Calculated properties

alpha-PbF2 (space group Pnma) was studied in r²SCAN+rVV10, where its net moment equals 0.00 μB per atom.
Within r²SCAN+rVV10, Pt2BrCl3 (space group P21) is found to have a net moment of 0.00 μB per atom.
Within r2SCAN, hexagonal W3IrPt2 (space group P-6m2, #187) is found to have a net moment of 0.00 μB per atom.
rhombohedral KZn3InO5 (space group R3m, #160) was studied in r2SCAN, where its net moment equals 0.00 μB per atom.
Within PBEsol, rhombohedral Li2BeGe (space group R3m, #160) is found to have a net moment of 0.00 μB per atom.
Within r2SCAN, tetragonal Nb2Si (space group I4/mcm, #140) is found to have a net moment of 0.00 μB per atom.
tetragonal ThIrAs (space group I41md, #109) was studied in PBE, where its net moment equals 0.00 μB per atom.
orthorhombic CaPt3O6 (space group Cmmm, #65) was studied in r²SCAN+rVV10, where its net moment equals 0.00 μB per atom.